DFT results

Compound	Symmetry	Functional	Remark	Result
In<sub>2</sub>Ga<sub>2</sub>SSe<sub>3</sub>	P3m1	optB88-vdW	-	cell volume 221.0 Å³; number of formula units Z 1
TaMoS4	Pmma	r2SCAN meta-GGA	-	cell volume (12 atoms) 235.6 Å³
Ca<sub>3</sub>Si<sub>8</sub>P<sub>14</sub>	P2<sub>1</sub>/c	HSE06 hybrid DFT	-	cell volume 1026 Å³; number of formula units Z 2; volume per atom 20.53 Å³
CsRbSb₂S₄	C2	HSE06 hybrid DFT	-	cell volume 575.0 Å³; number of formula units Z 2
YLu<sub>2</sub>F<sub>3</sub>Br<sub>6</sub>	C2/m	optPBE-vdW	-	cell volume 690.3 Å³; number of formula units Z 2; volume per atom 28.76 Å³
LaCN<sub>2</sub>F	P2<sub>1</sub>/m	DFT (PBEsol)	-	cell volume 131.2 Å³; number of atoms in the cell 10
Zr<sub>5</sub>Mn<sub>5</sub>Si<sub>5</sub>H<sub>3</sub>	Pmmn	r2SCAN meta-GGA	-	cell volume 481.0 Å³; number of formula units Z 2
SrPbHfTiO<sub>6</sub>	Pmmm	LDA+U	-	cell volume (10 atoms) 126.0 Å³
PbHg<sub>2</sub>ZnTe<sub>4</sub>	R3m	PET-OMAD-S+D3(BJ) (machine-learned potential)	-	cell volume (hexagonal axes) 816.2 Å³; number of formula units Z 3
ZrTiOSe	P-6m2	BEEF-vdW	-	cell volume (8 atoms) 120.5 Å³
3R-MoSSe	R3m	DFT-LDA	-	cell volume (hexagonal axes, Z = 3) 161.2 Å³; volume per atom 17.91 Å³
KTl<sub>5</sub>O<sub>3</sub>	P31m	r2SCAN meta-GGA	-	cell volume (Z = 1) 213.1 Å³; volume per atom 23.68 Å³
wolframite-type magnesium molybdate	-	HSE06 hybrid DFT	-	cell volume (Z = 2) 130.2 Å³
Co<sub>2</sub>Ni<sub>4</sub>In<sub>2</sub>BC	I4/mmm	DFT (PBEsol)	-	cell volume (20 atoms) 225.0 Å³
Tl<sub>2</sub>TeBr<sub>6</sub>	P4/mnc	r2SCAN+D3	D3 may have made this false	cell volume 615.1 Å³; number of formula units Z 2
Zn<sub>2</sub>Ge<sub>3</sub>O<sub>8</sub>	C2/m	r2SCAN meta-GGA	-	cell volume (26 atoms) 269.2 Å³
TiNb<sub>5</sub>Ge<sub>3</sub>	R3	PET-OMat-S (machine-learned potential)	-	cell volume (hexagonal axes) 494.3 Å³; number of atoms in the cell 27
Pt7Ni2	P-31m	r2SCAN meta-GGA	-	cell volume 131.0 Å³; number of formula units Z 1
Ca<sub>2</sub>Pt<sub>2</sub>GaGe<sub>3</sub>	Cm	r2SCAN meta-GGA	-	cell volume (16 atoms) 304.0 Å³; volume per atom 19.00 Å³
C<sub>4</sub>Br<sub>2</sub>F<sub>6</sub>Te	C2/c	r2SCAN+rVV10	-	cell volume 926.5 Å³; number of formula units Z 4; volume per atom 17.82 Å³
MgF2	Pa-3	optB88-vdW	-	cell volume (Z = 4) 125.3 Å³
Cu2AlBSe4	I-4	HSE06 hybrid DFT	-	cell volume 309.7 Å³; number of atoms in the cell 16
ZnThN<sub>2</sub>	P6<sub>3</sub>/mmc	HSE06 hybrid DFT	-	cell volume (Z = 2) 145.4 Å³
Ag<sub>2</sub>Be<sub>2</sub>SnS<sub>5</sub>	Cc	r2SCAN+rVV10	-	cell volume 776.0 Å³; number of atoms in the cell 40
Li<sub>2</sub>SiSeO<sub>6</sub>	R3	DFT-LDA	-	cell volume (hexagonal axes) 266.4 Å³; number of formula units Z 3
NiCl2	Pbcn	r2SCAN+U	-	cell volume 228.7 Å³; number of formula units Z 4; volume per atom 19.06 Å³
SnPb<sub>4</sub>S<sub>3</sub>Se<sub>2</sub>	I4/mmm	r2SCAN meta-GGA	-	cell volume 548.7 Å³; number of atoms in the cell 20
MnRu4Ge3	I4/mmm	r2SCAN meta-GGA	-	cell volume 215.9 Å³; number of formula units Z 2
Zr<sub>3</sub>Mn<sub>2</sub>Co<sub>6</sub>GeSb<sub>4</sub>	R3m	r2SCAN meta-GGA	-	cell volume (hexagonal axes, Z = 3) 790.6 Å³; volume per atom 16.47 Å³
GaSnSbSe<sub>5</sub>	P-1	r2SCAN+rVV10	-	cell volume 855.7 Å³; number of formula units Z 4
InTe	P-1	rVV10	-	cell volume 133.7 Å³; number of atoms in the cell 4; volume per atom 33.43 Å³
Mn<sub>6</sub>FeOsGe	Pmn2<sub>1</sub>	r2SCAN meta-GGA	-	cell volume 244.4 Å³; number of formula units Z 2